When AsCoO6Sb in P-31c is calculated with r2SCAN+U, the Pugh ratio (K/G) is 2.08, the longitudinal sound velocity is 6.50 km/s, the transverse acoustic velocity is 3.52 km/s, the mean acoustic wave velocity is 3.93 km/s, the Debye temperature is 530 K and the κph,min is 1.5 W m⁻¹ K⁻¹. We ran r²SCAN on Fe2P3Se in Pm and found that its Fe–P nearest-neighbor distance is 2.19 angstrom, its first-neighbor distance r(P–P) is 2.25 angstrom and its Fe–Se nearest-neighbor distance is 2.33 angstrom. When B3ReRu in P63mc is calculated with r²SCAN, the density is 11.17 g/cm³, the E_compound − E_competing phases is 36 meV per atom, the cohesive energy is 6.86 eV per atom and the electronic density of states at the Fermi level N(EF) is 0.23 per eV per atom. We ran r2SCAN+rVV10 with HSE06 band edges on the SrNiF6(11-20)/Ba3In2O6(001) interface and found that its band offset VBM(SrNiF6) − VBM(Ba3In2O6) is -2.87 eV and its band offset CBM(SrNiF6) − CBM(Ba3In2O6) is -1.15 eV. We ran r2SCAN+rVV10 on CoFeSe2 in P-4m2 and found that its bulk modulus B0 is 30 GPa. When Ag4P2S7 (C2/c) is measured, the density is 4.36 g/cm³ (monoclinic, X-ray density, X-ray diffraction). We ran r²SCAN on Ag4P2S7 in C2/c and found that its hull distance is 0.0 meV per atom, its cohesive energy is 3.25 eV per atom and its density is 4.28 g/cm³. When strontium incorporated on the zirconium sublattice adjacent to silicon incorporated on the zirconium sublattice in monoclinic O2Zr is calculated with HSE06 (remark: a level of Si_Zr–Sr_Zr may be missing), the pair binding energy for EF at midgap (> 0 is attractive) is 0.88 eV. We ran r²SCAN on Hf4S8Sc in R-3m and found that its reflectivity (450 nm) is 29 %, its reflectivity (550 nm) is 15 %, its reflectivity (633 nm) is 11 % and its reflectivity (650 nm) is 12 %. We ran r2SCAN+rVV10 on ordered Rb0.5Li0.5BaI3 in R3 and found that its hull distance is 100 meV per atom, its cohesive energy is 3.34 eV per atom, its density is 3.99 g/cm³ and its ΔHf (incl. SOC) is -1.767 eV per atom. We ran r²SCAN on Nb2MnIn in P4/mmm (-1.5% biaxial strain in the (001) plane) and found that its lattice strain perpendicular to the (001) planes is 1.115 %. When BaGe2La2S8 in Cc is calculated with r2SCAN+rVV10, the valence-band separation Ev1 − Ev2 is 0.00 eV. When anti-K2NiF4-type Br2K4O is calculated with HSE06, the calculated energy gap is 2.19 eV. When LuN(100) on top of Ge(111) is calculated with r2SCAN+rVV10, the interfacial work of separation is 1.25 J/m², the minimum atom–atom distance between film and substrate is 1.98 angstrom and the interface dipole Δ is -1.30 eV. We ran r²SCAN on Y5Al2Sb in I4/mcm and found that its 5p orbital population per Sb atom (occupied states) is 3.8 and its EF-referenced center of mass of the occupied Sb 5p partial DOS is -3.16 eV. We ran r²SCAN on Al2Ti3Zn in P4/mmm and found that its ħω_p (intraband, unscreened) is 4.08 eV, its minimum unscreened plasma energy over polarizations is 3.20 eV, its lowest bulk plasmon energy is 16.05 eV, its negative of the ratio of the real to the imaginary part of the permittivity at 633 nm is 0.00, its percentage of solar radiation absorbed by an opaque slab is 43 % and its daylight transmission at 10 nm thickness is 26 %. We ran r²SCAN on CaRhPt in Imma and found that its shear modulus of elasticity is 69.9 GPa, its tensile modulus is 181 GPa, its Poisson's ratio is 0.29, its density is 10.4 g/cm³, its bulk modulus is 145 GPa and its universal elastic anisotropy index is 0.29.